Simulation summary

We ran r2SCAN+U on Ni4ZnO5 [C2/m, no. 12] and found that its magnetic moment per atom is 0.00 μ_B/atom.

We ran HSEsol on SmK3Sb2 [I-42d, no. 122] (remark: 4f moments left out) and found that its magnetic moment per atom is 0.00 μ_B/atom.

We ran r2SCAN+rVV10 on Ba2SrZrW2O5N4 [Cc] and found that its magnetic moment per atom is 0.00 μ_B/atom.

We ran r2SCAN+rVV10 on SrBaAs [P21/m, no. 11] and found that its magnetic moment per atom is 0.04 μ_B/atom.